## W2CrO9 (space group P4/mmm)
PBEsol results
cell volume V (12 atoms): 157.9 Å³